Calculated properties

According to r2SCAN+rVV10, AgAlGeTe4 (No. 82) (remark: without LO-TO splitting) has a highest zone-center phonon frequency of 315 cm⁻¹.

At the PBEsol level, Au2BrCs3 (No. 71) (remark: without LO-TO splitting) shows a highest zone-center phonon frequency of 78 cm⁻¹.

According to r2SCAN, BaO4Sr3 (No. 221) (remark: without LO-TO splitting) has a highest zone-center phonon frequency of 304 cm⁻¹.

According to r2SCAN, BaGeS3 (No. 14) (remark: without LO-TO splitting) has a highest zone-center phonon frequency of 448 cm⁻¹.

At the PBEsol level, AlCuRu2 (No. 166) (in the Ru2NiCu lattice) (remark: without LO-TO splitting) shows a highest zone-center phonon frequency of 396 cm⁻¹.

At the r2SCAN+rVV10 level, GeOSr3 (No. 74) (remark: without LO-TO splitting) shows a highest zone-center phonon frequency of 357 cm⁻¹.

According to PBEsol, BaPPd (No. 109) (remark: without LO-TO splitting) has a highest zone-center phonon frequency of 287 cm⁻¹.

At the r2SCAN level, Cu2O8Ru3 (No. 12) (remark: without LO-TO splitting) shows a highest zone-center phonon frequency of 720 cm⁻¹.